DFT results

| Compound | Space group | Theory | Electron effective mass m* [m₀] |
|---|---|---|---|
| NiCuF4 | P2_1/c | r2SCAN+U | 8.90 |